Simulation summary

We ran r²SCAN on interstitial Ag in PbGaF7 (P21) and found that its volume that one added Ag atom takes up is 23.2 Å³ and its change of the cell's net moment with one Ag atom added is 0.00 μB.